DFT results

[r2SCAN] wurtz-stannite Li2CdGeS4: separation between the STH level and the top of the valence band = 0.81 eV, energy gain upon hole self-trapping = 0.21 eV
[r2SCAN] Sc4CoCu2Zn (R-3m, no. 166): maximum ρλ over the transport axes = 14.6 ×10⁻¹⁶ Ω m², transport spin polarization = 37 %